DFT results

| crystal | symmetry | theory | remark | result | measured |
|---|---|---|---|---|---|
| HfTiO$_{4}$ (hafnium titanate) | I4$_{1}$/a | HSE06 | - | high-frequency dielectric constant 4.92; index of refraction 2.22; linear birefringence 0.154; sub-bandgap reflectance 0.143; α$_{el}$ 8.61 Å³ per formula unit | HfTiO4 (orthorhombic, Pbcn): refractive index 2.2 (film, at 550 nm, annealed, XPS Hf:Ti 0.38:0.62) |
| Th$_{2}$N$_{2}$Te | I4/mmm | HSE06 | - | high-frequency dielectric constant 8.14; index of refraction 2.85; linear birefringence 0.233; sub-bandgap reflectance 0.231; α$_{el}$ 18.7 Å³ per formula unit | - |
| SrGaPO | P6$_{3}$mc | r2SCAN | - | high-frequency dielectric constant 6.24; phonon contribution to the static permittivity 5.24; index of refraction 2.50; linear birefringence 0.517; sub-bandgap reflectance 0.183; α$_{el}$ 11.9 Å³ per formula unit | - |
| La2B8O15 | P2/c | HSE06 | - | high-frequency dielectric constant 3.29; index of refraction 1.81; linear birefringence 0.010; sub-bandgap reflectance 0.084; α$_{el}$ 22.5 Å³ per formula unit | - |
| CsSiB$_{3}$O$_{7}$ | Pna2$_{1}$ | r2SCAN | - | high-frequency dielectric constant 2.41; phonon contribution to the static permittivity 2.77; index of refraction 1.55; linear birefringence 0.051; sub-bandgap reflectance 0.047; α$_{el}$ 12.4 Å³ per formula unit | - |
| K2NiF4-type dicalcium germanate | I4/mmm | HSE06 | - | high-frequency dielectric constant 3.51; index of refraction 1.87; linear birefringence 0.016; sub-bandgap reflectance 0.092; α$_{el}$ 8.85 Å³ per formula unit | - |
| AgHgSbSe2 | P21/m | r2SCAN and r2SCAN+rVV10 | has imaginary modes | high-frequency dielectric constant 18.8; index of refraction 4.34; linear birefringence 2.256; sub-bandgap reflectance 0.391; α$_{el}$ 29.0 Å³ per formula unit; highest longitudinal-optic (LO) polar mode frequency 220 1/cm | - |
| RbSF$_{5}$ | Pnma | HSE06 | - | high-frequency dielectric constant 2.05; index of refraction 1.43; linear birefringence 0.095; sub-bandgap reflectance 0.031; α$_{el}$ 7.09 Å³ per formula unit | - |